Computed values

KSbBrF3 (space group #2) by r²SCAN → average partial charge on potassium by Bader partitioning 0.90 e, average partial charge on antimony by Bader partitioning 2.07 e, average partial charge on bromine by Bader partitioning -0.68 e, average partial charge on fluorine by Bader partitioning -0.77 e
La4VOSe6 (space group P63mc) by r²SCAN → average partial charge on lanthanum by Bader partitioning 1.90 e, average partial charge on vanadium by Bader partitioning 1.19 e, average partial charge on oxygen by Bader partitioning -1.38 e, average partial charge on selenium by Bader partitioning -1.23 e
ordered ReTe1.5Se0.5 (space group #2) by r²SCAN+rVV10 → average partial charge on rhenium by Bader partitioning 0.39 e, average partial charge on tellurium by Bader partitioning -0.12 e, average partial charge on selenium by Bader partitioning -0.43 e
HoB4 (space group P4/mbm) by r²SCAN → average partial charge on holmium by Bader partitioning 1.72 e, average partial charge on boron by Bader partitioning -0.43 e
Ga2In4Ag (space group #9) by r²SCAN → average partial charge on silver by Bader partitioning -0.54 e, average partial charge on indium by Bader partitioning 0.25 e, average partial charge on gallium by Bader partitioning -0.22 e
Hf2Rh3Pd3 (space group Pmmm) by r²SCAN → average partial charge on hafnium by Bader partitioning 1.80 e, average partial charge on rhodium by Bader partitioning -0.62 e, average partial charge on palladium by Bader partitioning -0.58 e
Sr2Ta2O7 (space group Cmc21) by r²SCAN → average partial charge on strontium by Bader partitioning 1.66 e, average partial charge on tantalum by Bader partitioning 3.00 e, average partial charge on oxygen by Bader partitioning -1.33 e
Ir4NiCa15O24 (space group #5) by r²SCAN+U → average partial charge on calcium by Bader partitioning 1.56 e, average partial charge on nickel by Bader partitioning 1.23 e, average partial charge on iridium by Bader partitioning 1.59 e, average partial charge on oxygen by Bader partitioning -1.29 e